Calculated properties

When Co5Ni6Al (Immm) is calculated with r2SCAN meta-GGA, the mean atomic volume is 11 Å³/atom.
When the Va_{O} defect in melilite-type Sr₂MgGe₂O₇ (Wyck. 2c, x/a = 0, y/b = 0.5, z/c = 0.82) is calculated with r²SCAN with HSE06 band edges (remark: further charges may be stable), the zero-phonon transition energy for electron capture by the q = +1 defect is 3.72 eV, the relaxation energy E_rel (electron capture, initial charge +1) is 2.05 eV, the PL peak position for radiative electron capture by the +1 charge state is 1.67 eV and the 300 K emission peak width (FWHM) for capture of a CBM electron by the +1 charge state is 0.85 eV.
When I4/mmm HfH₂ (101) grown on Pa3̄ SrN₂O₆ (100) is calculated with r²SCAN+rVV10, the minimum atom–atom distance between film and substrate is 1.80 Å and the interface dipole potential is -1.34 eV.
We ran r2SCAN meta-GGA on CaSn2As (P4/mmm) and found that its calculated band gap is 0.0 eV.
When LuP₃O₉ (lutetium metaphosphate) (#9) is calculated with r2SCAN meta-GGA, the dominant Raman mode frequency is 1201 1/cm, the percent area of the most intense Raman band is 22, the absolute Raman efficiency of the dominant peak is 37 ×10⁻⁹ per cm per sr, the total Raman efficiency S_tot is 170 ×10⁻⁹ per cm per sr and the directionally averaged high-frequency permittivity is 2.47.
When Na₂LiRhCl₆ (#146) (+1.6% [0001] uniaxial strain) is calculated with DFT (PBEsol), the total (electronic + ionic) dielectric constant is 6.
When La₄RuSeS₂ (#10) is calculated with r²SCAN+rVV10, the number of 4p electrons per selenium atom in filled states is 4.5, the occupied Se 4p band centre relative to E_F is -4.17 eV, the number of 3p electrons per sulfur atom in filled states is 4.6 and the occupied S 3p band centre relative to E_F is -4.31 eV.
When BeCu₂SnSeS₃ (#1) is calculated with PET-MAD-S 1.6 (machine-learned potential), the lowest optical phonon frequency at Γ (imaginary shown as negative) is 72.46 1/cm.
When SiP (silicon phosphide) (#166) is calculated with HSE06 with spin–orbit coupling, the Seebeck coefficient α at 600 K without doping is -74 μV K⁻¹ and the Seebeck coefficient α at 900 K without doping is -94 μV K⁻¹.
When Cu₃AsSe₂S₂ (#5) is calculated with r2SCAN meta-GGA, the imaginary dielectric function ε_2 (interband only) at 0.5 eV is 24, the imaginary dielectric function ε_2 (interband only) at 0.75 eV is 21, the imaginary dielectric function ε_2 (interband only) at 1 eV is 12, the imaginary dielectric function ε_2 (interband only) at 1.25 eV is 7.9, the imaginary dielectric function ε_2 (interband only) at 1.5 eV is 5.8 and the imaginary dielectric function ε_2 (interband only) at 2 eV is 6.8.
When P substituting for N (next to 2 Fe) in Ac2FeN3 (Immm) (1 in 18) is calculated with MS-B86bl (remark: doubtful: it includes the strain energy of another functional's geometry), the substitutional energy is 1.1 eV.
We ran HSE06 hybrid DFT on a random substitutional alloy of Rh₀.₅Al₁.₅O₃ (#167) and found that its calculated band gap with SOC is 3.78 eV.